Calculations on CuInHfS3 [P21/m] with r2SCAN yield a hull distance of 58 meV per atom, an atomisation energy per atom of 4.67 eV/atom, a ρ_calc of 5.74 g/cm³ and a formation energy with SOC of -1.075 eV/atom.